[r2SCAN] Br₂Ca₂O (P2₁/c, no. 14): density-of-states mass of the electrons = 0.37 mₑ, density-of-states mass of the holes = 8.75 mₑ, electrons' least distance to the next band, among the states near their edge = 0.68 eV, electron mass in the lightest direction = 0.34 mₑ, electron mass in the heaviest direction = 0.41 mₑ, distance from the electrons' edge to the other spin's = 0.00 eV
[a calculation of effective masses (r²SCAN on HSE06's structure, without spin-orbit coupling)] ClLi (P6₃mc, no. 186): density-of-states mass of the electrons = 0.53 mₑ, density-of-states mass of the holes = 2.84 mₑ, mean hole mass = 2.30 mₑ, electrons' least distance to the next band, among the states near their edge = 2.15 eV, electron mass in the lightest direction = 0.53 mₑ, electron mass in the heaviest direction = 0.54 mₑ